Simulation summary

compound  symmetry  method  result
tetragonal YHgPb2 intermetallic  P4/mmm, tetragonal  r2SCAN meta-GGA  electronic DOS at the Fermi energy 0.49 per eV per atom
Rb3Mn2F7  I4/mmm  r2SCAN+U  magnetic moment per atom 0.0 μB per atom